{"formula": "cubic Ba2ScZrO6", "sg": "Fm-3m", "xc": "HSE06", "remark": "doubtful: it includes the strain energy of another functional's geometry", "ΔH_f [eV per atom]": -3.14}
{"formula": "tetragonal Ba2V5Sb5", "sg": "I4/m", "xc": "r2SCAN", "shear modulus [GPa]": 17, "Young's modulus of elasticity [GPa]": 44}
{"formula": "tetragonal MnFe2Co3", "sg": "P4/mmm", "xc": "r2SCAN", "Mn c-axis RMS displacement at 298 K [Å]": 0.058, "√⟨u_⊥c²⟩ of Mn at 298 K [Å]": 0.058, "Fe c-axis RMS displacement at 298 K [Å]": 0.058, "√⟨u_⊥c²⟩ of Fe at 298 K [Å]": 0.057, "Co c-axis RMS displacement at 298 K [Å]": 0.057, "√⟨u_⊥c²⟩ of Co at 298 K [Å]": 0.057}
{"formula": "monoclinic CaCrO3", "sg": "C2/c", "xc": "r2SCAN+U", "conduction-band effective mass [mₑ]": 2.30}
{"formula": "orthorhombic TaVO4", "sg": "Pmn2_1", "xc": "PBEsol", "ΔH_f [eV per atom]": -2.66}
{"formula": "V2B3", "sg": "Cmcm", "case": "dilute Cu solute", "xc": "r2SCAN", "remark": "it replaces V", "ΔH_sol at saturation [eV]": 1.53, "volume difference relative to the pure host [Å³ per solute atom]": 0.2}
{"formula": "orthorhombic Ca2Co2SiC", "sg": "Immm", "xc": "r2SCAN", "Re(ε) at 633 nm": 1.1, "dielectric loss factor ε″ at 633 nm wavelength": 11}
{"formula": "VB2/GaN(10-10) Schottky junction", "xc": "r2SCAN with HSE06 band edges", "remark": "this method failed its lab check", "barrier height Φ_Bn [eV]": 0.43, "barrier height Φ_Bp [eV]": 2.72}
{"formula": "cubic MgCu3H", "sg": "Pm-3m", "xc": "r2SCAN", "ΔH_f [eV per atom]": 0.08}
{"formula": "a-O-Si (33.3 at.% Si, balance O)", "case": "Ta_Si center, average over sites", "xc": "HSE06", "remark": "this method failed its lab check; a learned potential made the glass; HSE06 spreads holes too much in silica", "effective U for charge state 0 [eV]": 1.42}
{"formula": "hexagonal Ni6CuZn", "sg": "P-6m2", "xc": "r2SCAN", "CIE 1976 lightness": 85, "a* coordinate in CIELAB color space": -1, "CIELAB b*": 7, "metric chroma C*_ab": 7}
{"formula": "YAgGe2S6", "sg": "C2/c", "xc": "r2SCAN", "valence-band separation E_v1 − E_v2 [eV]": 0.08}